r2SCAN predicts that Mn₂Pd₄Pt₃ (space group C2/m, #12) has a plasma frequency of 3.00 eV, a rms Fermi velocity of 2.45 ×10⁵ m/s, a resistivity times mean free path of 17.0 ×10⁻¹⁶ Ω m², a lowest plasma frequency of 2.78 eV, a highest plasma frequency of 3.38 eV and a resistivity times mean free path along best axis of 14.7 ×10⁻¹⁶ Ω m².
r2SCAN gives CaPdZn₂ (space group Pnma, #62) a plasma frequency of 3.92 eV, a rms Fermi velocity of 4.92 ×10⁵ m/s, a resistivity times mean free path of 17.1 ×10⁻¹⁶ Ω m², a lowest plasma frequency of 3.34 eV, a highest plasma frequency of 4.57 eV and a resistivity times mean free path along best axis of 13.2 ×10⁻¹⁶ Ω m².
r2SCAN gives ZrCoP (space group P6₃/mmc, #194) a plasma frequency of 4.21 eV, a rms Fermi velocity of 4.00 ×10⁵ m/s, a resistivity times mean free path of 11.9 ×10⁻¹⁶ Ω m², a lowest plasma frequency of 3.40 eV, a highest plasma frequency of 4.56 eV and a resistivity times mean free path along best axis of 10.7 ×10⁻¹⁶ Ω m².
r2SCAN predicts that SrScIrO6 (space group P312) has a plasma frequency of 0.91 eV, a rms Fermi velocity of 0.95 ×10⁵ m/s, a resistivity times mean free path of 62.1 ×10⁻¹⁶ Ω m², a lowest plasma frequency of 0.66 eV, a highest plasma frequency of 1.26 eV and a resistivity times mean free path along best axis of 33.7 ×10⁻¹⁶ Ω m².
r²SCAN+rVV10 gives CaIn2Bi (space group I-4m2) a plasma frequency of 4.62 eV, a rms Fermi velocity of 7.60 ×10⁵ m/s, a resistivity times mean free path of 18.4 ×10⁻¹⁶ Ω m², a lowest plasma frequency of 4.29 eV, a highest plasma frequency of 5.21 eV and a resistivity times mean free path along best axis of 15.4 ×10⁻¹⁶ Ω m².
r2SCAN predicts that Mn₄ZnC₂P (space group P-6m2, #187) has a plasma frequency of 2.42 eV, a rms Fermi velocity of 3.62 ×10⁵ m/s, a resistivity times mean free path of 31.3 ×10⁻¹⁶ Ω m², a lowest plasma frequency of 1.82 eV, a highest plasma frequency of 2.67 eV and a resistivity times mean free path along best axis of 25.8 ×10⁻¹⁶ Ω m².
r2SCAN gives Ba₄SrPt (space group Cmcm, #63) a plasma frequency of 1.79 eV, a rms Fermi velocity of 3.11 ×10⁵ m/s, a resistivity times mean free path of 50.1 ×10⁻¹⁶ Ω m², a lowest plasma frequency of 1.17 eV, a highest plasma frequency of 2.09 eV and a resistivity times mean free path along best axis of 39.0 ×10⁻¹⁶ Ω m².
r2SCAN predicts that Y₃NiIr₂Al₃ (space group P-62m, #189) has a plasma frequency of 3.21 eV, a rms Fermi velocity of 3.48 ×10⁵ m/s, a resistivity times mean free path of 18.7 ×10⁻¹⁶ Ω m², a lowest plasma frequency of 2.65 eV, a highest plasma frequency of 4.10 eV and a resistivity times mean free path along best axis of 9.97 ×10⁻¹⁶ Ω m².
r²SCAN+rVV10 predicts that MnGeSe₃ (space group P2₁/m, #11) has a plasma frequency of 2.13 eV, a rms Fermi velocity of 3.03 ×10⁵ m/s, a resistivity times mean free path of 36.5 ×10⁻¹⁶ Ω m², a lowest plasma frequency of 1.63 eV, a highest plasma frequency of 2.42 eV and a resistivity times mean free path along best axis of 30.4 ×10⁻¹⁶ Ω m².
r2SCAN gives Nb₄CoNi (space group I422, #97) a plasma frequency of 3.37 eV, a rms Fermi velocity of 2.60 ×10⁵ m/s, a resistivity times mean free path of 12.2 ×10⁻¹⁶ Ω m², a lowest plasma frequency of 3.34 eV, a highest plasma frequency of 3.43 eV and a resistivity times mean free path along best axis of 12.1 ×10⁻¹⁶ Ω m².
r2SCAN gives YCo₂SiP (space group I4mm, #107) a plasma frequency of 4.50 eV, a rms Fermi velocity of 5.17 ×10⁵ m/s, a resistivity times mean free path of 13.0 ×10⁻¹⁶ Ω m², a lowest plasma frequency of 3.90 eV, a highest plasma frequency of 5.50 eV and a resistivity times mean free path along best axis of 9.30 ×10⁻¹⁶ Ω m².
r2SCAN predicts that Y2MgCBi (space group P4/mmm) has a plasma frequency of 3.56 eV, a rms Fermi velocity of 5.66 ×10⁵ m/s, a resistivity times mean free path of 22.2 ×10⁻¹⁶ Ω m², a lowest plasma frequency of 3.41 eV, a highest plasma frequency of 3.84 eV and a resistivity times mean free path along best axis of 19.8 ×10⁻¹⁶ Ω m².
r2SCAN gives Cr₂FeRh₉ (space group P4/mmm, #123) a plasma frequency of 5.42 eV, a rms Fermi velocity of 4.23 ×10⁵ m/s, a resistivity times mean free path of 7.75 ×10⁻¹⁶ Ω m², a lowest plasma frequency of 4.56 eV, a highest plasma frequency of 5.80 eV and a resistivity times mean free path along best axis of 6.86 ×10⁻¹⁶ Ω m².
r2SCAN predicts that Sr₃Cu₂In₇ (space group R-3m, #166) has a plasma frequency of 4.94 eV, a rms Fermi velocity of 7.66 ×10⁵ m/s, a resistivity times mean free path of 16.4 ×10⁻¹⁶ Ω m², a lowest plasma frequency of 4.18 eV, a highest plasma frequency of 5.28 eV and a resistivity times mean free path along best axis of 14.8 ×10⁻¹⁶ Ω m².
r2SCAN gives La₂PdCu₃As₄ (space group P-4m2, #115) a plasma frequency of 4.03 eV, a rms Fermi velocity of 6.46 ×10⁵ m/s, a resistivity times mean free path of 21.9 ×10⁻¹⁶ Ω m², a lowest plasma frequency of 2.01 eV, a highest plasma frequency of 4.73 eV and a resistivity times mean free path along best axis of 16.7 ×10⁻¹⁶ Ω m².
r2SCAN gives Sc₃ZrFe (space group Pnma, #62) a plasma frequency of 1.51 eV, a rms Fermi velocity of 1.60 ×10⁵ m/s, a resistivity times mean free path of 37.8 ×10⁻¹⁶ Ω m², a lowest plasma frequency of 1.10 eV, a highest plasma frequency of 2.01 eV and a resistivity times mean free path along best axis of 21.9 ×10⁻¹⁶ Ω m².
r²SCAN+rVV10 predicts that LaIrBr (space group P-3m1, #164) has a plasma frequency of 1.07 eV, a rms Fermi velocity of 2.25 ×10⁵ m/s, a resistivity times mean free path of 109 ×10⁻¹⁶ Ω m², a lowest plasma frequency of 0.47 eV, a highest plasma frequency of 1.27 eV and a resistivity times mean free path along best axis of 76.9 ×10⁻¹⁶ Ω m².
r2SCAN gives Fe₄Co (space group I4/mmm, #139) a plasma frequency of 5.95 eV, a rms Fermi velocity of 6.22 ×10⁵ m/s, a resistivity times mean free path of 10.6 ×10⁻¹⁶ Ω m², a lowest plasma frequency of 5.87 eV, a highest plasma frequency of 6.13 eV and a resistivity times mean free path along best axis of 9.79 ×10⁻¹⁶ Ω m².
r2SCAN predicts that LaRhPdAu (space group Pmmm, #47) has a plasma frequency of 4.38 eV, a rms Fermi velocity of 6.20 ×10⁵ m/s, a resistivity times mean free path of 17.7 ×10⁻¹⁶ Ω m², a lowest plasma frequency of 4.19 eV, a highest plasma frequency of 4.63 eV and a resistivity times mean free path along best axis of 16.2 ×10⁻¹⁶ Ω m².
r2SCAN predicts that NbNiRhCu (space group I-4m2, #119) has a plasma frequency of 4.67 eV, a rms Fermi velocity of 4.85 ×10⁵ m/s, a resistivity times mean free path of 11.2 ×10⁻¹⁶ Ω m², a lowest plasma frequency of 4.27 eV, a highest plasma frequency of 5.38 eV and a resistivity times mean free path along best axis of 8.58 ×10⁻¹⁶ Ω m².
r2SCAN predicts that L12 NbRu₃ has a plasma frequency of 7.86 eV, a rms Fermi velocity of 5.77 ×10⁵ m/s and a resistivity times mean free path of 4.91 ×10⁻¹⁶ Ω m².
r2SCAN predicts that Mg₃PdAg₂ (space group P4/mmm, #123) has a plasma frequency of 7.61 eV, a rms Fermi velocity of 11.2 ×10⁵ m/s, a resistivity times mean free path of 9.91 ×10⁻¹⁶ Ω m², a lowest plasma frequency of 7.21 eV, a highest plasma frequency of 7.79 eV and a resistivity times mean free path along best axis of 9.32 ×10⁻¹⁶ Ω m².
r2SCAN gives LaFeCoP₂ (space group I-4m2, #119) a plasma frequency of 3.79 eV, a rms Fermi velocity of 4.51 ×10⁵ m/s, a resistivity times mean free path of 16.3 ×10⁻¹⁶ Ω m², a lowest plasma frequency of 3.69 eV, a highest plasma frequency of 4.00 eV and a resistivity times mean free path along best axis of 13.2 ×10⁻¹⁶ Ω m².
r2SCAN predicts that La₂Pd₂In (space group Immm, #71) has a plasma frequency of 3.75 eV, a rms Fermi velocity of 4.34 ×10⁵ m/s, a resistivity times mean free path of 16.0 ×10⁻¹⁶ Ω m², a lowest plasma frequency of 3.59 eV, a highest plasma frequency of 3.96 eV and a resistivity times mean free path along best axis of 15.0 ×10⁻¹⁶ Ω m².
r2SCAN gives SrPt2CuAl (space group I-4m2) a plasma frequency of 4.73 eV, a rms Fermi velocity of 6.22 ×10⁵ m/s, a resistivity times mean free path of 14.7 ×10⁻¹⁶ Ω m², a lowest plasma frequency of 4.35 eV, a highest plasma frequency of 4.91 eV and a resistivity times mean free path along best axis of 13.8 ×10⁻¹⁶ Ω m².
r2SCAN gives MgPt5 (space group Cmmm) a plasma frequency of 4.76 eV, a rms Fermi velocity of 4.24 ×10⁵ m/s, a resistivity times mean free path of 10.5 ×10⁻¹⁶ Ω m², a lowest plasma frequency of 3.80 eV, a highest plasma frequency of 5.20 eV and a resistivity times mean free path along best axis of 8.65 ×10⁻¹⁶ Ω m².
r2SCAN predicts that ZrCuGa (space group P6₃/mmc, #194) has a plasma frequency of 4.49 eV, a rms Fermi velocity of 4.09 ×10⁵ m/s, a resistivity times mean free path of 11.0 ×10⁻¹⁶ Ω m², a lowest plasma frequency of 4.36 eV, a highest plasma frequency of 4.74 eV and a resistivity times mean free path along best axis of 9.08 ×10⁻¹⁶ Ω m².
r2SCAN predicts that Sc₆Ag₅Zn (space group Cmmm, #65) has a plasma frequency of 4.17 eV, a rms Fermi velocity of 4.43 ×10⁵ m/s, a resistivity times mean free path of 13.2 ×10⁻¹⁶ Ω m², a lowest plasma frequency of 4.08 eV, a highest plasma frequency of 4.29 eV and a resistivity times mean free path along best axis of 12.7 ×10⁻¹⁶ Ω m².
r2SCAN predicts that Ca12MgZn5 (space group Immm) has a plasma frequency of 2.79 eV, a rms Fermi velocity of 3.18 ×10⁵ m/s, a resistivity times mean free path of 22.0 ×10⁻¹⁶ Ω m², a lowest plasma frequency of 2.31 eV, a highest plasma frequency of 3.36 eV and a resistivity times mean free path along best axis of 15.8 ×10⁻¹⁶ Ω m².
r2SCAN predicts that Hf2MnFe5B2 (space group P4/mbm) has a plasma frequency of 2.66 eV, a rms Fermi velocity of 2.52 ×10⁵ m/s, a resistivity times mean free path of 22.6 ×10⁻¹⁶ Ω m², a lowest plasma frequency of 1.75 eV, a highest plasma frequency of 3.88 eV and a resistivity times mean free path along best axis of 11.6 ×10⁻¹⁶ Ω m².
r2SCAN predicts that WRh₄Zn₃ (space group P4/mmm, #123) has a plasma frequency of 3.45 eV, a rms Fermi velocity of 4.81 ×10⁵ m/s, a resistivity times mean free path of 20.8 ×10⁻¹⁶ Ω m², a lowest plasma frequency of 3.24 eV, a highest plasma frequency of 3.85 eV and a resistivity times mean free path along best axis of 16.8 ×10⁻¹⁶ Ω m².
r2SCAN gives Y₆AgIn (space group I4/mmm, #139) a plasma frequency of 1.93 eV, a rms Fermi velocity of 2.71 ×10⁵ m/s, a resistivity times mean free path of 39.6 ×10⁻¹⁶ Ω m², a lowest plasma frequency of 0.66 eV, a highest plasma frequency of 2.32 eV and a resistivity times mean free path along best axis of 27.7 ×10⁻¹⁶ Ω m².